When CsIrHF6 (P1) is calculated with r²SCAN shifted to the HSE06 gap, the real part of the refractive index at 589 nm with the electric field 49° off the b axis is 1.53, the n at 589 nm along the indicatrix axis 31° from the crystallographic c axis is 1.59 and the n (λ = 589 nm, E at 20° to a) is 1.67.

We ran r2SCAN on Sr3Pt8In (R3m) and found that its interband imaginary permittivity ε″ at 0.5 eV is 58, its interband imaginary permittivity ε″ at 0.75 eV is 38, its interband imaginary permittivity ε″ at 1 eV is 27, its interband imaginary permittivity ε″ at 1.25 eV is 36, its interband imaginary permittivity ε″ at 1.5 eV is 27 and its interband imaginary permittivity ε″ at 2 eV is 22.

We ran r2SCAN on monoclinic PdS2Se2W (No. 12) and found that its mean density of states in a window of roughly ±0.2 eV centred on E_F is 0.522 states/eV per atom.

When hexagonal Ba2CuZn (No. 194) is calculated with PET-OMat-S (machine-learned potential), the E_f is -0.13 eV/atom.

We ran r2SCAN on ScCu2P2 (P-3m1) and found that its EFG V_zz (Sc) is 0.17 ×10²¹ V/m², its asymmetry parameter η of the Sc EFG tensor is 0.00, its Sc quadrupolar coupling constant C_Q (absolute value) is 0.880 MHz, its highest pure quadrupole resonance frequency of scandium is 0.189 MHz, its EFG V_zz (Cu) is 1.06 ×10²¹ V/m² and its asymmetry parameter η of the Cu EFG tensor is 0.00.

When orthorhombic GaLa2Si3 (No. 44) is calculated with r2SCAN, the interband imaginary permittivity ε″ at 0.5 eV is 62, the interband imaginary permittivity ε″ at 0.75 eV is 29, the interband imaginary permittivity ε″ at 1 eV is 29, the interband imaginary permittivity ε″ at 1.25 eV is 25, the interband imaginary permittivity ε″ at 1.5 eV is 21 and the interband imaginary permittivity ε″ at 2 eV is 16.

We ran r²SCAN with HSE06 band edges on a fluorine substitutional on selenium in tetragonal S4SeZn5 (No. 119) (in the growth regime where the defect forms most readily) and found that its ΔE_f(q = +1) with the Fermi energy at the VBM is -0.61 eV and its ΔE_f(q = -1) with the Fermi energy at the VBM is 3.69 eV.

When BaPtSi (P213) is calculated with r2SCAN, the theoretical energy band gap is 0.00 eV.

When zinc blende beryllium selenide (biaxial ε_∥ = +0.5%, (001) plane) is calculated with PET-OMat-S (machine-learned potential), the atomic volume is 17.5 Å³/atom.

We ran r²SCAN+U+rVV10 on monoclinic Fe3(PO4)(OH)6·3H2O (No. 12) (remark: the magnetic order is undecided) and found that its net magnetization is 0.00 T and its min(E_non-FM) − E_FM is -87 meV per magnetic atom.

When tetragonal CNi2 (No. 140) is calculated with r2SCAN, the lowest zone-centre optic mode frequency (negative when imaginary) is -151.5 cm^-1.

When tetragonal Bi3Nb2Ta (No. 109) is calculated with r2SCAN, the theoretical energy band gap is 0.00 eV.

We ran r2SCAN on monoclinic CuNbO3 (No. 14) and found that its mean Bader atomic volume of copper is 11.3 Å^3, its mean Bader atomic volume of niobium is 9.2 Å^3 and its mean Bader atomic volume of oxygen is 11.6 Å^3.

When cubic CHf8N (No. 225) is calculated with PBEsol, the atomic volume is 18.0 Å³/atom.

We ran r2SCAN on CuAl5S8 (F-43m) and found that its E_f is -1.18 eV/atom.

When P63/mmc V2AlC(0001) on R-3 CaMgC2O6(21-34) is calculated with r²SCAN+rVV10 with HSE06 band edges (remark: this method failed a lab check: a barrier's change between two metals on one substrate), the φ_Bn is 2.56 eV and the φ_Bp is 4.64 eV.

When monoclinic Gd3S7Sc2 (No. 8) is calculated with r2SCAN, the net spin moment is 0.58 μB/atom.

When glassy Al2O3/La2O3-doped TiO2 (12.3 mol% Al2O3 and 10.4 mol% La2O3) is calculated with r²SCAN+rVV10 (remark: a learned potential made the glass), the k_min(300 K) in the Cahill-Pohl model is 1.2 W/(m K), the Cahill–Pohl κ_min in the high-temperature limit is 1.4 W/(m K), the compressional wave velocity is 6.40 km/s and the transverse sound velocity is 3.30 km/s.

We ran r2SCAN on monoclinic Ge2K2O7Zr (No. 15) and found that its specific heat c_v at 298 K is 0.542 J g⁻¹ K⁻¹.

When Cmcm Pd3Te2(110) on Im-3m W(110), fit 2 is calculated with r²SCAN+rVV10, the work of separation W_sep is 3.74 J/m2, the shortest interfacial contact distance is 2.62 Å and the contact potential difference V_CPD is -0.0314 eV.

When rhombohedral O24P6SnTi4 (No. 148) is calculated with r2SCAN, the energy offset between the first and second valence bands is 0.37 eV.

We ran HSE06 on the complex formed by a magnesium substitutional on zirconium and a vacancy on the oxygen sublattice in monoclinic zirconia (remark: the host may rearrange around Mg_Zr–v_O(+2)) and found that its binding energy (Mg_Zr^{×} + V_O^{••} ⇌ (Mg_Zr-V_O)^{••}, > 0 is attractive) is 0.95 eV.

When orthorhombic CoSO4 (cobalt sulfate) (No. 63) (temperature: 600 K) is calculated with r²SCAN+U, the phonon frequency below which 50% of the heat is carried for a grain size of 100 nm is 100 cm^-1 and the phonon frequency below which 90% of the heat is carried for a grain size of 100 nm is 293 cm^-1.

When trigonal CN2Nb2Ti (No. 156) is calculated with PET-OMat-S (machine-learned potential), the atomic volume is 11.0 Å³/atom.

When monoclinic MoReS5TeW (No. 8) is calculated with r²SCAN+D3(BJ), the mean density of states in a window of roughly ±0.4 eV centred on E_F is 0.314 states/eV per atom, the Γ-point frequency of the computational cell's topmost phonon branch is 423.0 cm^-1 and the enthalpy of mixing ΔH_mix from the Cm end members Mo2ReS5Te and W2ReS5Te is -7.793 meV per atom.

When a Fd-3m ScNi2(110)/I-42d CdSnAs2(110) stack is calculated with r²SCAN+rVV10, the shortest interfacial contact distance is 2.29 Å and the potential step due to the interface dipole is -0.45 eV.

When RbSrCeCl6 (P-31c) is calculated with r²SCAN+U shifted to the HSE06 gap, the refractive index for 589 nm light polarised normal to the c axis is 1.54 and the c-axis refractive index at 589 nm is 1.52.

When monoclinic Au11Mn3 (No. 12) is calculated with r2SCAN, the net spin moment is 0.00 μB/atom.

When K2AgSb (Cmcm) is calculated with HSE06, the theoretical energy band gap is 1.69 eV.

When orthorhombic CuGa6Ni5 (No. 65) is calculated with r2SCAN, the mean imaginary dielectric constant ε₂ due to interband transitions at wavelengths of 800 to 2500 nm is 8.9.

When orthorhombic Co6F11O (No. 38) is calculated with r²SCAN+U, the electron effective mass along [001] is 4.9 m₀.

We ran r²SCAN+rVV10 on Ba2SrBi2 (P4/mbm) and found that its resistivity–mean free path product along the worst axis is 876 ×10⁻¹⁶ Ω m².